Ga₂CuBa (Cmcm)
functional: PBEsol
volume of the conventional unit cell: 352.7 Å³
number of atoms in the cell: 16

1T-Nb2CS2 (P-3m1)
functional: r²SCAN+D3
conventional cell volume (Z = 1): 79.65 Å³

LiNiO6I (P312)
functional: PBE
unit cell volume (Z = 1): 103.2 Å³

CaPb₂AsBr₂Cl (P4/mmm)
functional: r2SCAN
volume of the unit cell: 222.2 Å³
number of atoms in the cell: 7

Mg₄Te₃S (Pmm2)
functional: r²SCAN+rVV10
conventional cell volume: 242.2 Å³
number of formula units Z: 1
volume per atom: 30.27 Å³

Au₂Ir₂Cr₃ (I4/mmm)
functional: r2SCAN
volume of the unit cell: 208.5 Å³
number of formula units Z: 2

MgHgZn2S4 (Cm)
functional: r²SCAN+D4
unit-cell volume: 345.4 Å³
number of atoms in the cell: 16
volume per atom: 21.59 Å³

SnCuO₂ (Imma)
functional: PBE+D3(BJ)
remark: not the ground state
unit-cell volume: 267.4 Å³
number of atoms in the cell: 16
volume per atom: 16.71 Å³

Al₇Se₁₀ (R32)
functional: r²SCAN+rVV10
volume of the unit cell (hexagonal axes, Z = 6): 2581 Å³

PtRbAs (P2₁3)
functional: r2SCAN
unit cell volume: 313.1 Å³
number of atoms in the cell: 12

MnZnF₄ (P2₁/c)
functional: r²SCAN+U
volume of the unit cell (12 atoms): 148.0 Å³

IrTiP (P-62m)
functional: HSE06
cell volume: 123.6 Å³
number of atoms in the cell: 9

Sb₂STe₂ (Cm)
functional: rev-vdW-DF2
unit cell volume (20 atoms): 604.2 Å³
volume per atom: 30.21 Å³

NbW3S4Se4 (Imm2)
functional: rVV10
unit cell volume (Z = 2): 489.2 Å³

PbSrTi2O6 (Pmm2)
functional: PBE
volume of the unit cell (10 atoms): 139.0 Å³

YSc6AlN8 (Cmmm)
functional: r2SCAN
unit cell volume: 365.5 Å³
number of formula units Z: 2